Calculations on Al2InSb3 (space group P3m1, no. 156) with GGA-PBE yield a cell volume (6 atoms) of 193.2 Å³ and a volume per atom of 32.20 Å³.

With PET-OMat-S (machine-learned potential), we obtain for Y2IrNi3 (space group R-3m) a cell volume (hexagonal axes, Z = 3) of 287.8 Å³.

With r²SCAN+U, we obtain for CrPO2 (space group P2/c) a cell volume of 89.12 Å³ and a number of formula units Z of 2.

Calculations on Ga2Ni4La3 (space group C2/m, no. 12) with r²SCAN yield a cell volume of 351.9 Å³ and a number of formula units Z of 2.

With PET-OMAD-S (machine-learned potential), we obtain for Ba2GaSbO6 (space group Fm-3m) a cell volume of 523.0 Å³, a number of formula units Z of 4 and a volume per atom of 13.08 Å³.

With r²SCAN, we obtain for Fe3Mn (space group C2/m, no. 12) a cell volume of 80.30 Å³ and a number of formula units Z of 2.

Calculations on TiCaF5 (space group C2/c, no. 15) with r²SCAN yield a cell volume (28 atoms) of 416.9 Å³.

Calculations on InZn2AgS4 (space group I-4, no. 82) with r²SCAN+rVV10 yield a cell volume of 345.3 Å³ and a number of atoms in the cell of 16.

With GGA-PBEsol, we obtain for RuAg3F7 (space group Cm, no. 8) a cell volume of 314.3 Å³ and a number of atoms in the cell of 22.

Calculations on Sc3Bi2 (space group R-3m) with HISS yield a cell volume (hexagonal axes) of 812.3 Å³ and a number of atoms in the cell of 30.

With BEEF-vdW, we obtain for MgO (space group P42/mnm, no. 136) a cell volume (8 atoms) of 102.5 Å³.

With r²SCAN, we obtain for Pd7Al13 (space group P3m1) a cell volume (Z = 1) of 322.0 Å³.

With MACE-MPA-0 (machine-learned potential), we obtain for L12 Ga3Sc (space group Pm-3m, no. 221) a cell volume of 70.25 Å³ and a number of formula units Z of 1.

With r²SCAN, we obtain for Ti4Cu3AgO12 (space group Im-3, no. 204) a cell volume (Z = 2) of 401.6 Å³ and a volume per atom of 10.04 Å³.

Calculations on Au4SiO8 (space group I41/a) with r²SCANh yield a cell volume (52 atoms) of 751.4 Å³.

Calculations on RuMnNaBr6 (space group P312, no. 149) with r²SCAN+U+rVV10 yield a cell volume (9 atoms) of 228.8 Å³.

Calculations on BiAgF4 (space group I41/amd, no. 141) with HSE12s yield a cell volume (Z = 4) of 366.4 Å³ and a volume per atom of 15.27 Å³.

Calculations on TaBiO4 (space group P-4m2, no. 115) with GGA-PBEsol yield a cell volume (Z = 1) of 73.33 Å³.

Calculations on WSiC2 (space group P63mc) with PET-OMat-S (machine-learned potential) yield a cell volume of 93.94 Å³ and a number of formula units Z of 2.

With PET-MAD-S 1.6 (machine-learned potential), we obtain for AuBaGe (space group P63/mmc, no. 194) a cell volume (6 atoms) of 168.0 Å³.

With r²SCAN, we obtain for CoTaB (space group Pnma, no. 62) a cell volume of 129.1 Å³ and a number of formula units Z of 4.

With r²SCAN, we obtain for Pt6RhY4Ge6 (space group Im-3m, no. 229) a cell volume of 607.6 Å³ and a number of atoms in the cell of 34.

With GGA-PBE, we obtain for Au2RbBr3 (space group Cmcm, no. 63) a cell volume of 823.6 Å³ and a number of atoms in the cell of 24.

With GGA-PBE, we obtain for Be2CaAs2 (space group P-3m1, no. 164) a cell volume of 88.90 Å³, a number of atoms in the cell of 5 and a volume per atom of 17.78 Å³.